Computed values

We ran r²SCAN on AgNa₂RbO₂ (space group Pnnm, no. 58) and found that its conventional cell volume is 226.3 Å³ and its number of formula units Z is 2.
When InNaO₂ (space group R3̄m, no. 166) is calculated with HSE06, the conventional cell volume (hexagonal axes) is 148.8 Å³ and the number of atoms in the cell is 12.
We ran PET-OMAD-S (machine-learned potential) on SrPt2ZnGe (space group I-4m2) and found that its cell volume V is 195.4 Å³ and its number of formula units Z is 2.
When MnIrCoPb (space group F-43m) is calculated with optB88-vdW, the cell volume V is 250.1 Å³ and the number of formula units Z is 4.
When Ru₃Ta (space group Pm3̄m, no. 221) is calculated with PW91, the unit-cell volume is 59.62 Å³ and the number of formula units Z is 1.
We ran rigid-ion Morse (force field) on Ti₃SiO₈ (space group R3̄, no. 148) and found that its cell volume (hexagonal axes, Z = 3) is 339.8 Å³ and its volume per atom is 9.440 Å³.
We ran r²SCAN on Al₂GaBeGeN₅ (space group Cmc2₁, no. 36) and found that its cell volume V (40 atoms) is 404.8 Å³.
We ran r2SCAN+rVV10 on OsSbTe (space group P2₁/c, no. 14) and found that its cell volume (12 atoms) is 266.9 Å³ and its volume per atom is 22.24 Å³.